Calculated properties

compound & theory & remark & hole barrier height [eV] \\
\hline
Al2O3 with an Au3Pt overlayer & r2SCAN with HSE06 band edges & a learned potential made the glass; doubtful & 3.17 \\